Simulation summary

| formula | symmetry | method | result |
|---|---|---|---|
| La6ScZn2 | C2/m | r²SCAN | n(Zn 3d) per atom summed over filled states 9.9; centre of gravity of the occupied Zn 3d states with respect to the Fermi energy -7.13 eV |
| LiYCdCl6 | P-31c | r²SCAN+rVV10 | electron effective mass in the ab plane 0.78 mₑ; conduction-band effective mass along c 1.8 mₑ |
| ZrRh2Al5 | I4/mmm | r²SCAN | avg. Im ε_inter for λ from 800 to 2500 nm 23 |
| AlTaNi2 | P4/mmm | HSEsol | density of electronic states g(E) within roughly 0.2 eV on either side of the Fermi level 0.470 states/eV per atom |